Compound	Space group	Theory	States at the Fermi level per eV per atom of its element (Rh 4d)	States at the Fermi level per eV per atom of its element (In 5s)	States at the Fermi level per eV per atom of its element (In 5p)
LiRh4In3	#139	r2SCAN	0.51	0.022	0.13